r2SCAN, harmonic gives Ga3Al5O12 (Cm) an ω_upper/ω_lower of the lowest phonon gap (r2SCAN, 1 if none) of 1, a ZPVE (r²SCAN) of 85.4 meV/atom and a phonon entropy at 298 K calculated with r2SCAN of 264 J/(mol K).

harmonic phonons (r2SCAN, with PBEsol's Born charges) gives Ba6Gd2Te3O18 (Immm) an ω_upper/ω_lower of the lowest phonon gap (r2SCAN, 1 if none) of 1.18, a ZPVE (r²SCAN) of 56.2 meV/atom, a phonon entropy at 298 K calculated with r2SCAN of 742 J/(mol K) and a CV(298 K) from r2SCAN harmonic phonons of 583 J/(mol K).

r2SCAN, harmonic predicts that Er2Hf2O7 (Fd-3m) (element: Er, at: L) has an ω_upper/ω_lower of the lowest phonon gap (r2SCAN, 1 if none) of 1.08, a ZPVE (r²SCAN) of 59.5 meV/atom, a phonon entropy at 298 K calculated with r2SCAN of 267 J/(mol K), a lowest phonon frequency at the L point (r2SCAN, negative values indicate imaginary modes) of 30 1/cm, an erbium phonon band centre ωav (r2SCAN) of 102 1/cm and an erbium mean force constant ⟨F⟩ calculated with r2SCAN of 158 N/m.

harmonic phonons (r2SCAN, with PBEsol+U's Born charges) predicts that Mg31MnO32 (Pm-3m) has an ω_upper/ω_lower of the lowest phonon gap (r2SCAN, 1 if none) of 1, a ZPVE (r²SCAN) of 73.7 meV/atom, a phonon entropy at 298 K calculated with r2SCAN of 877 J/(mol K) and a CV(298 K) from r2SCAN harmonic phonons of 1178 J/(mol K).

r2SCAN, harmonic gives Sr2LaSbO6 (P21/c) an ω_upper/ω_lower of the lowest phonon gap (r2SCAN, 1 if none) of 1.03, a ZPVE (r²SCAN) of 54.5 meV/atom and a phonon entropy at 298 K calculated with r2SCAN of 243 J/(mol K).

r2SCAN, harmonic predicts that Ca4Al6O12Te (I-43m) has an ω_upper/ω_lower of the lowest phonon gap (r2SCAN, 1 if none) of 1.09, a ZPVE (r²SCAN) of 77.0 meV/atom and a phonon entropy at 298 K calculated with r2SCAN of 444 J/(mol K).

r2SCAN, harmonic gives Y4Rh7Ge6 (Im-3m) an ω_upper/ω_lower of the lowest phonon gap (r2SCAN, 1 if none) of 1, a ZPVE (r²SCAN) of 30.4 meV/atom and a phonon entropy at 298 K calculated with r2SCAN of 563 J/(mol K).

r2SCAN, harmonic gives BiHg8Cd7O16 (C2/m) an ω_upper/ω_lower of the lowest phonon gap (r2SCAN, 1 if none) of 1.06, a ZPVE (r²SCAN) of 43.5 meV/atom and a phonon entropy at 298 K calculated with r2SCAN of 1030 J/(mol K).

r2SCAN, harmonic gives AlSiCN (P3m1) an ω_upper/ω_lower of the lowest phonon gap (r2SCAN, 1 if none) of 1.07, a ZPVE (r²SCAN) of 105.1 meV/atom and a phonon entropy at 298 K calculated with r2SCAN of 36.4 J/(mol K).

r2SCAN, harmonic gives rock-salt ScN (Fm-3m) an ω_upper/ω_lower of the lowest phonon gap (r2SCAN, 1 if none) of 1, a ZPVE (r²SCAN) of 70.9 meV/atom and a phonon entropy at 298 K calculated with r2SCAN of 30.2 J/(mol K). Measurements on ScN (Fm-3m) find a standard entropy of 30 J/(mol K).

r2SCAN, harmonic predicts that BaS9 (P1) (element: Ba) has an ω_upper/ω_lower of the lowest phonon gap (r2SCAN, 1 if none) of 1.05, a ZPVE (r²SCAN) of 38.8 meV/atom, a phonon entropy at 298 K calculated with r2SCAN of 355 J/(mol K), a barium phonon band centre ωav (r2SCAN) of 76 1/cm and a barium mean force constant ⟨F⟩ calculated with r2SCAN of 63 N/m.

r2SCAN, harmonic gives tricalcium aluminate (Ca3Al2O6) (I4/mmm) (element: O) an ω_upper/ω_lower of the lowest phonon gap (r2SCAN, 1 if none) of 1, a ZPVE (r²SCAN) of 70.1 meV/atom, a phonon entropy at 298 K calculated with r2SCAN of 191 J/(mol K), an oxygen phonon band centre ωav (r2SCAN) of 427 1/cm, an oxygen mean force constant ⟨F⟩ calculated with r2SCAN of 211 N/m and a r2SCAN rms vibrational amplitude of O per Cartesian direction at 0 K of 0.0577 Å. In the lab, Ca3Al2O6 (Pa-3) shows a standard entropy of 49.1 cal/(mol K) (298 K).